Calculated properties

Al3Sc3Ge2Si (space group No. 189) by DFT-PBEsol → logarithmic mean energy of the phonons that couple 21.2 meV, London penetration depth without defects 102 nm, coherence length without defects 1751 nm, product of λ and the phonons' mean square energy 242 meV²
trinickel diselenide (space group No. 155), with the lattice vectors of Ni3S2 by DFT-PBE → density of states within about 0.2 eV of the Fermi level 0.365 states/eV per atom
GaN: GaN with 3 N removed, in charge state +2, structure 69440c by PBEsol → energy from the start -0.37 eV
Pt4RuTaSi (space group No. 123), wavelength: 633, thickness: 10 by r2SCAN, from the optical spectrum → plasma energy of the free electrons 3.26 eV